Calculated properties

Cmcm zirconium disilicide (001)/P2$_{1}$/c zirconia (110) by r2SCAN+rVV10 => minimum atom–atom distance between film and substrate 1.68 angstrom, potential step due to the interface dipole 1.42 eV
P$\bar{3}$m1 zirconium ditelluride (0001)/Pbam lead zirconate (011) by r2SCAN+rVV10 => minimum atom–atom distance between film and substrate 3.01 angstrom, potential step due to the interface dipole -0.17 eV